Simulation summary

Within rVV10, HfZrS3Se [Pm] is found to have a conventional cell volume of 142.4 Å³, a number of formula units Z of 1 and a volume per atom of 23.74 Å³. 2H-VTe2 was studied in rVV10, where its conventional cell volume equals 159.9 Å³ and its number of atoms in the cell equals 6. In7Cr9S24 [Cm, #8] was studied in DFT-r2SCAN, where its conventional cell volume equals 1659 Å³ and its number of formula units Z equals 2. Rb2CuVS4 [Fddd, #70] was studied in DFT-PBE, where its conventional cell volume equals 1786 Å³ and its number of formula units Z equals 8. ScCu6Al6 [Immm] was studied in PET-OMAD-S (machine-learned potential), where its conventional cell volume equals 357.1 Å³ and its number of formula units Z equals 2. Within DFT-HSE06, Lu4Al2O9 [P21/c] is found to have a conventional cell volume of 780.6 Å³ and a number of atoms in the cell of 60. Within r2SCAN+rVV10, La3PSe2 [C2/c, #15] is found to have a conventional cell volume (Z = 4) of 670.1 Å³ and a volume per atom of 27.92 Å³. AlTi15O32 [Cm, #8] was studied in r2SCAN+U, where its conventional cell volume equals 1093 Å³, its number of formula units Z equals 2 and its volume per atom equals 11.39 Å³. CsPbBr3 [I4/mcm, #140] was studied in TPSS, where its conventional cell volume equals 844.9 Å³ and its number of atoms in the cell equals 20. Within PET-OMAD-S (machine-learned potential), Sc2HfGe2 [P4/mbm, #127] is found to have a conventional cell volume (10 atoms) of 190.5 Å³ and a volume per atom of 19.05 Å³. Within DFT-r2SCAN, cubic ZrC is found to have a conventional cell volume (Z = 4) of 104.4 Å³. MgIrBi [F-43m, #216] was studied in DFT-r2SCAN, where its conventional cell volume (12 atoms) equals 261.6 Å³. V2W4C3N3 [P3m1, #156] was studied in DFT-PBEsol, where its conventional cell volume equals 116.6 Å³ and its number of formula units Z equals 1. KY2S3 [P-3m1, #164] was studied in DFT-r2SCAN, where its conventional cell volume equals 144.5 Å³, its number of atoms in the cell equals 6 and its volume per atom equals 24.09 Å³. Si3C4 [C2/m, #12] was studied in DFT-r2SCAN, where its conventional cell volume equals 279.2 Å³ and its number of formula units Z equals 4. Within DFT (LDA), GeSb2Te4 [R3m, #160] is found to have a conventional cell volume (hexagonal axes) of 626.4 Å³ and a number of formula units Z of 3. A15 Cr3Ga [Pm-3n, #223] was studied in DFT-r2SCAN, where its conventional cell volume (Z = 2) equals 115.3 Å³. Bi3GaO6 [Cmc21, #36] was studied in DFT-r2SCAN, where its conventional cell volume (40 atoms) equals 615.2 Å³. Within PET-OMat-S (machine-learned potential), SrNiAl2 [R3m, #160] is found to have a conventional cell volume (hexagonal axes) of 267.0 Å³ and a number of formula units Z of 3. Within DFT-r2SCAN, YAu2Zn [Fm-3m, #225] is found to have a conventional cell volume of 311.7 Å³ and a number of atoms in the cell of 16. Within PET-OMat-S (machine-learned potential), half-Heusler ScPdSb is found to have a conventional cell volume (12 atoms) of 259.7 Å³ and a volume per atom of 21.64 Å³. Within SevenNet-l3i5 (machine-learned potential), MnRuP [P-62m] (remark: not the ground state) is found to have a conventional cell volume (9 atoms) of 120.0 Å³. Within DFT-r2SCAN, ScV2Os [Fm-3m, #225] is found to have a conventional cell volume of 244.8 Å³ and a number of atoms in the cell of 16. Co2C [Pnnm, #58] was studied in MACE-MPA-0 (machine-learned potential), where its conventional cell volume equals 54.93 Å³ and its number of formula units Z equals 2.